| crystal | symmetry | system | theory | remark | result |
|---|---|---|---|---|---|
| cubic F₁₀KY₃ | - | point defect Yᵢ | r2SCAN with HSE06 band edges | - | unpaired electron count at charge +3 0.00; unpaired electron count at charge +2 1; unpaired electron count at charge +1 2; unpaired electron count at charge 0 1; unpaired electron count at charge -1 0.00 |
| CaO₂ (calcium oxide) | C2/c, no. 15 | point defect Hᵢ | r2SCAN with HSE06 band edges | - | unpaired electron count at charge +1 0.00; unpaired electron count at charge 0 1; unpaired electron count at charge -1 0.00 |
| Sr2ScGaS5 | Cmc21 | La on Sr's site, site 4a at 0 0.13 0.36 | r2SCAN with HSE06 band edges | further charges may be stable | unpaired electron count at charge +1 0.00; unpaired electron count at charge 0 1 |
| CCl₂N₂Sr₂ | C2/m, no. 12 | point defect O(Cl) | r2SCAN with HSE06 band edges | - | unpaired electron count at charge +1 0.00; unpaired electron count at charge 0 1; unpaired electron count at charge -1 0.00 |
| Ba₃TiS₅ (barium titanium sulfide) | I4/mcm, no. 140 | point defect P(S), 16l Wyckoff site, x = 0.15, y = 0.65, z = 0.35 | r2SCAN+rVV10 with HSE06 band edges | - | unpaired electron count at charge +2 1; unpaired electron count at charge +1 0.00; unpaired electron count at charge -1 0.00 |
| hexagonal Ga₂S₃ | - | point defect Mg(Ga), position 6a, x/a = 0.01, y/b = 0.33, z/c = 0 | r2SCAN with HSE06 band edges | - | unpaired electron count at charge +1 0.00; unpaired electron count at charge 0 1; unpaired electron count at charge -1 0.00 |
| 2H-CuAlO2 | P63/mmc | Mg on Cu's site | r2SCAN with HSE06 band edges | - | unpaired electron count at charge +1 0.00; unpaired electron count at charge 0 1; unpaired electron count at charge -1 0.00 |
| MgBeS₂ (magnesium beryllium sulfide) | I4̄2d, no. 122 | point defect Fe(Mg) | r2SCAN with HSE06 band edges | further charges may be stable | unpaired electron count at charge +1 5; unpaired electron count at charge 0 4; unpaired electron count at charge -1 3 |
| O₉Se₂V₂ | P2₁/c, no. 14 | point defect W(V), site multiplicity 4, Wyckoff letter e, coordinates 0.04 0.17 0.43 | r2SCAN+rVV10 with HSE06 band edges | further charges may be stable | unpaired electron count at charge +1 0.00; unpaired electron count at charge 0 1 |
| LaO₆PdSb | P312, no. 149 | point defect V(La) | r2SCAN with HSE06 band edges | - | unpaired electron count at charge +1 4; unpaired electron count at charge 0 3; unpaired electron count at charge -1 2; unpaired electron count at charge -2 1; unpaired electron count at charge -3 0.00 |
| BaO₆PdTe | P312, no. 149 | point defect N(O) | r2SCAN with HSE06 band edges | - | unpaired electron count at charge 0 1; unpaired electron count at charge -1 0.00 |
| SrLa₂O₄ (strontium lanthanum oxide) | Fd3̄m, no. 227 | point defect La(Sr) | r2SCAN with HSE06 band edges | further charges may be stable | unpaired electron count at charge +1 0.00; unpaired electron count at charge 0 1 |
| BaMgO₈Si₂Sr₂ | P3̄m1, no. 164 | point defect V(Sr) | r2SCAN with HSE06 band edges | further charges may be stable | unpaired electron count at charge -1 1; unpaired electron count at charge -2 0.00 |
| delta-GeS₂ | - | point defect As(Ge) | r2SCAN+rVV10 with HSE06 band edges | - | unpaired electron count at charge +1 0.00; unpaired electron count at charge 0 1; unpaired electron count at charge -1 0.00 |
| KSrCoH6 | F-43m | H vacancy | r2SCAN with HSE06 band edges | - | unpaired electron count at charge +1 0.00; unpaired electron count at charge 0 1 |
| B₃Ca₄KO₉ | Ama2, no. 40 | point defect Ba(K) | r2SCAN with HSE06 band edges | - | unpaired electron count at charge +1 0.00; unpaired electron count at charge 0 1; unpaired electron count at charge -1 0.00; unpaired electron count at charge -2 1; unpaired electron count at charge -3 0.00 |